Calculated properties

CuInSiS4 in I-4, #82 was studied in MACE-MPA-0 (machine-learned potential), where its bulk modulus equals 42 GPa.
MgScAlS4 in Imma, #74 was studied in r²SCAN, where its bulk modulus equals 85 GPa.
Within r²SCAN+rVV10, C14H15NO2 in P-1, #2 is found to have a bulk modulus of 13 GPa.
Within r²SCAN, strontium gallate (SrGa2O4) in P21/c, #14 is found to have a bulk modulus of 90 GPa.